MACE-MPA-0 (machine-learned potential) run on tetragonal Ga3Ni12Co [No. 123] finished: arithmetic mean of the Voigt and Reuss shear moduli = 83.40 GPa, E_VRH = 217.2 GPa, single-crystal elastic constant C11 = 247.9 GPa, single-crystal elastic constant C12 = 149.5 GPa, single-crystal elastic constant C13 = 149.5 GPa, single-crystal elastic constant C33 = 250.9 GPa
PET-MAD-S 1.6 (machine-learned potential) run on monoclinic GaAl2InBAs5 [No. 8] finished: arithmetic mean of the Voigt and Reuss shear moduli = 44.64 GPa, E_VRH = 110.7 GPa, maximum zone-centre phonon frequency ω_max of the modelled cell = 576.6 cm⁻¹, mixing energy relative to InAl2B2As5 and InAl2Ga2As5 in the Imm2 structure = 16.06 meV atom⁻¹, Poisson's ratio νH in the Hill approximation = 0.240, hardness (Vickers, empirical estimate) = 6.740 GPa
SevenNet-0 (machine-learned potential) run on orthorhombic Pd2Co2Sr3BaN2 [No. 69] finished: arithmetic mean of the Voigt and Reuss shear moduli = 23.39 GPa, E_VRH = 61.94 GPa, maximum zone-centre phonon frequency ω_max of the modelled cell = 837.5 cm⁻¹, Poisson's ratio νH in the Hill approximation = 0.324, polycrystalline longitudinal sound velocity = 3.940 km/s, polycrystalline transverse sound velocity = 2.009 km/s
MACE-MPA-0 (machine-learned potential) run on monoclinic Zn2LaGe2 [No. 12] finished: arithmetic mean of the Voigt and Reuss shear moduli = 30.71 GPa, E_VRH = 80.57 GPa, Poisson's ratio νH in the Hill approximation = 0.312, polycrystalline longitudinal sound velocity = 4.051 km/s, polycrystalline transverse sound velocity = 2.119 km/s, elastic Debye temperature θD = 259.4 K
MEAM (force field) run on orthorhombic Ni4Co4FeMn [No. 25] finished: arithmetic mean of the Voigt and Reuss shear moduli = 80.55 GPa, E_VRH = 212.2 GPa, maximum zone-centre phonon frequency ω_max of the modelled cell = 303.7 cm⁻¹, mixing energy relative to MnFe5Ni4 and MnCo5Ni4 in the Pmmm structure = 4.310 meV atom⁻¹, Poisson's ratio νH in the Hill approximation = 0.317, polycrystalline longitudinal sound velocity = 5.910 km/s
SevenNet-0 (machine-learned potential) run on monoclinic Al7N2P2As3 [No. 8] finished: arithmetic mean of the Voigt and Reuss shear moduli = 33.73 GPa, E_VRH = 90.14 GPa, Poisson's ratio νH in the Hill approximation = 0.336, hardness (Vickers, empirical estimate) = 5.093 GPa, polycrystalline longitudinal sound velocity = 6.436 km/s, polycrystalline transverse sound velocity = 3.196 km/s
SevenNet-l3i5 (machine-learned potential) run on Ag4TeSe5 [I4/m] finished: arithmetic mean of the Voigt and Reuss shear moduli = 14.62 GPa, E_VRH = 40.47 GPa, single-crystal elastic constant C11 = 79.23 GPa, single-crystal elastic constant C12 = 43.77 GPa, single-crystal elastic constant C13 = 43.92 GPa, single-crystal elastic constant C33 = 104.0 GPa
SevenNet-l3i5+D3(BJ) (machine-learned potential) run on rhombohedral GaIn6Sb7 [No. 146] finished: arithmetic mean of the Voigt and Reuss shear moduli = 12.34 GPa, E_VRH = 33.66 GPa, single-crystal elastic constant C11 = 59.48 GPa, single-crystal elastic constant C12 = 33.03 GPa, single-crystal elastic constant C13 = 30.94 GPa, single-crystal elastic constant C33 = 62.05 GPa